Sr2Cd2I in P6_3/mmc, #194 by phonons alone in PBEsol, at 300 K -> electron mean free path λ (300 K) 7.3 nm
KLaGe4 in P-3m1, #164 by phonons alone in PBEsol, at 300 K -> electron mean free path λ (300 K) 22.8 nm
Li2PdAg2 in R-3m, #166 by phonons alone in PBEsol, at 300 K -> electron mean free path λ (300 K) 31.2 nm
tetragonal hafnium dihydride by phonons alone in PBEsol, at 300 K -> electron mean free path λ (300 K) 16.9 nm
Th2Pd in I4/mcm, #140 by phonons alone in r2SCAN, at 300 K -> electron mean free path λ (300 K) 3.2 nm
YSbTe in I4/mmm, #139 by phonons alone in PBEsol, at 300 K -> electron mean free path λ (300 K) 13.6 nm
Ti5Si3O in P6_3/mcm, #193 by phonons alone in r2SCAN, at 300 K -> electron mean free path λ (300 K) 4.9 nm
Tc6RuRh in P-6m2 by phonons alone in PBEsol, at 300 K -> electron mean free path λ (300 K) 4.6 nm
Sc4H7 in P-43m, #215 by phonons alone in PBEsol, at 300 K -> electron mean free path λ (300 K) 11.6 nm
CaNi2Zn3 in P6/mmm by phonons alone in PBEsol, at 300 K -> electron mean free path λ (300 K) 10.0 nm
B2 TiRu in Pm-3m by phonons alone in PBEsol, at 300 K -> electron mean free path λ (300 K) 34.7 nm
LaAuAl4Si2 in R-3m by phonons alone in PBEsol, at 300 K -> electron mean free path λ (300 K) 14.4 nm